Computed values

When Ag8 Hg16 In7 Mo1 Se32 (P1, no. 1) is calculated with r2SCAN+rVV10, the volume of the conventional unit cell is 1795 Å³ and the number of formula units Z is 1.
When Ca1 Ga4 Ru1 (Pmma, no. 51) is calculated with r2SCAN, the volume of the conventional unit cell is 219.6 Å³ and the number of atoms in the cell is 12.